Simulation summary

Calculations on α-TeO2 (space group P41212) with a calculation of effective masses (r2SCAN on HSE06's structure, without spin-orbit coupling) yield a mean hole mass in r2SCAN of 2.82 mₑ, a density-of-states mass of the electrons of 2.64 mₑ, an electron mass in the lightest direction of 0.99 mₑ, an electron mass in the heaviest direction of 1.27 mₑ, an electrons' distance to the next band at their edge of 1.14 eV and a density-of-states mass of the holes of 7.10 mₑ. With a calculation of effective masses (r2SCAN on HSE06's structure, without spin-orbit coupling), we obtain for Rb2PbO3 (space group Cmc21) a mean hole mass in r2SCAN of 5.26 mₑ, a density-of-states mass of the electrons of 0.49 mₑ, an electron mass in the lightest direction of 0.37 mₑ, an electron mass in the heaviest direction of 0.60 mₑ, an electrons' distance to the next band at their edge of 2.17 eV and a density-of-states mass of the holes of 13.51 mₑ.